Simulation summary

At the DFT (r2SCAN) level, K2GeF6 in P-3m1 (at 300 K) shows a κL along a in a single 100 nm grain of 1.1 W/m·K, a lattice thermal conductivity along the b axis within a single 100 nm grain of 1.1 W/m·K and a c-axis lattice thermal conductivity of a single 100 nm grain of 1.1 W/m·K.
At the DFT (r2SCAN) level, PtCaP2O7 in #74 shows an energy above the convex hull of 9 meV atom⁻¹, an E_coh of 5.44 eV per atom, a theoretical density of 4.87 g/cm³ and a heat of formation with spin-orbit effects included of -2.309 eV per atom.
According to r2SCAN with HSE06 band edges, a P-for-Si substitution in HT-clinoenstatite MgSiO3 has a (+/-) level relative to the valence band maximum of 5.02 eV and a (+/-) level's depth below the conduction band minimum of 1.56 eV.
At the hybrid DFT (HSE06) level, CrYF5 in #14 shows a computed energy gap of 4.37 eV.
According to r2SCAN+rVV10, K3CeU2S6 in C2/m has a magnetic moment per atom of 0.58 μ_B/atom.
According to r2SCAN+rVV10, AlGaMgTe4 in #82 has a ⟨V_Bader⟩(Mg) of 7.7 Å^3, a ⟨V_Bader⟩(Ga) of 18.0 Å^3, a ⟨V_Bader⟩(Al) of 8.6 Å^3 and a ⟨V_Bader⟩(Te) of 47.4 Å^3.
According to GW (G0W0 from r2SCAN), CdAs2 in #98 has a computed energy gap of 0.82 eV. In experiments on it, the band gap is 1.0 eV (approximate value, crystalline).
At the DFT (r2SCAN) level, Pd2SrP in #62 shows a Sr-site Vzz of 5.35 ×10²¹ V/m², a Sr quadrupolar asymmetry parameter ηQ of 0.48, a magnitude of the Sr quadrupole coupling constant of 39.4 MHz, a highest NQR transition frequency for Sr of 6.45 MHz, a P-site Vzz of -3.76 ×10²¹ V/m² and a P quadrupolar asymmetry parameter ηQ of 0.94.